First-principles data

| Compound | Symmetry | Functional | Remark | Result |
|---|---|---|---|---|
| tetragonal PdFe8 intermetallic | I4/mmm | r2SCAN meta-GGA | - | unit cell volume 219.5 Å³; number of atoms in the cell 18; volume per atom 12.19 Å³ |
| CClN | Imm2 | r2SCAN+D3(BJ) | - | unit cell volume 129.0 Å³; number of atoms in the cell 6 |
| trigonal NbV2Au9 intermetallic | P-3m1 | DFT (PBEsol) | - | unit cell volume 203.2 Å³; number of atoms in the cell 12; volume per atom 16.93 Å³ |
| cubic MgMnNi2 intermetallic | Fm-3m | r2SCAN meta-GGA | - | unit cell volume 205.4 Å³; number of formula units Z 4 |
| trigonal Ca2GaZr2N5 (calcium gallium zirconium nitride) | P3m1 | r2SCAN meta-GGA | - | unit cell volume (10 atoms) 129.7 Å³ |
| orthorhombic TiVMo2N2 (titanium vanadium molybdenum nitride) | Imm2 | HSE06 hybrid DFT | - | unit cell volume 134.5 Å³; number of formula units Z 2 |
| Li3Sc3TiSe8 | R-3m | r2SCAN meta-GGA | - | unit cell volume (hexagonal axes, 45 atoms) 968.4 Å³; volume per atom 21.52 Å³ |
| tetragonal ScAg2Ga2 intermetallic | I4/mmm | mBEEF | doubtful: it relaxed to a cell whose proportions differ from the given one's by over 8% | unit cell volume 185.1 Å³; number of atoms in the cell 10; volume per atom 18.51 Å³ |
| orthorhombic Hf2Co2Zn intermetallic | Immm | vdW-DF-cx | - | unit cell volume 149.8 Å³; number of formula units Z 2 |
| trigonal Zr3Ti3C4 (zirconium titanium carbide) | P3m1 | MACE-MPA-0 (machine-learned potential) | - | unit cell volume 143.3 Å³; number of formula units Z 1 |
| tetragonal NaF2 (sodium fluoride) | I4/mmm | DFT (PBE) | - | unit cell volume 78.12 Å³; number of atoms in the cell 6; volume per atom 13.02 Å³ |
| normal spinel Mg2SnO4 | - | r2SCAN meta-GGA | - | unit cell volume 630.0 Å³; number of formula units Z 8 |
| rhombohedral YNi4SnAl2 intermetallic | R-3m | vdW-DF2 | - | unit cell volume (hexagonal axes) 413.5 Å³; number of atoms in the cell 24; volume per atom 17.23 Å³ |
| CsTaF6 | Cmmm | r2SCAN meta-GGA | - | unit cell volume 307.4 Å³; number of atoms in the cell 16; volume per atom 19.21 Å³ |
| TiPdSi2 | Pmn21 | r2SCAN meta-GGA | - | unit cell volume (Z = 2) 114.7 Å³ |
| cubic MnIn12 intermetallic | Im-3 | r2SCAN meta-GGA | - | unit cell volume (26 atoms) 646.9 Å³ |
| Sc12RuIn3 | P4/mmm | r2SCAN meta-GGA | - | unit cell volume 357.6 Å³; number of atoms in the cell 16; volume per atom 22.35 Å³ |
| hexagonal Cd3B2Si3C2 | P-6m2 | AM05 | - | unit cell volume (Z = 1) 142.2 Å³; volume per atom 14.22 Å³ |
| monoclinic CmS2 | P21/m | r2SCAN meta-GGA | - | unit cell volume 124.7 Å³; number of atoms in the cell 6 |
| tetragonal Fe3Ga2 intermetallic | I4/mmm | r2SCAN meta-GGA | - | unit cell volume 126.7 Å³; number of formula units Z 2 |
| monoclinic W2MoSiGe5 | C2 | PET-MAD-S 1.6+D3(BJ) (machine-learned potential) | - | unit cell volume 259.4 Å³; number of atoms in the cell 18; volume per atom 14.41 Å³ |
| Sc2ZrOs2Cd | P-3m1 | r2SCAN meta-GGA | - | unit cell volume 108.7 Å³; number of atoms in the cell 6; volume per atom 18.12 Å³ |
| L12 TiZn3 | Pm-3m | r2SCAN meta-GGA | - | unit cell volume (4 atoms) 58.32 Å³ |
| monoclinic Rb3LiAg2Sb2 (rubidium lithium silver antimonide) | Pm | MACE-MPA-0 (machine-learned potential) | - | unit cell volume 285.5 Å³; number of atoms in the cell 8 |